Computed values

Within r2SCAN+rVV10, ZnIBr [I2_12_12_1] is found to have a unit cell volume of 393.5 Å³ and a number of atoms in the cell of 12.